First-principles data

r2SCAN+rVV10 predicts that GeBrCl$_{2}$ (space group P4/mmm) has a unit cell volume of 120.9 Å³ and a number of formula units Z of 1.
rVV10 gives germanium monotelluride (space group P3m1) a volume of the conventional unit cell (2 atoms) of 64.29 Å³.
r2SCAN predicts that TaNa$_{3}$O$_{8}$ (space group I$\bar{4}$2m) has a unit cell volume of 291.8 Å³ and a number of formula units Z of 2.
HSEsol gives Ni$_{2}$Co$_{2}$Ru (space group C2/m) (remark: doubtful) a conventional cell volume (10 atoms) of 116.2 Å³.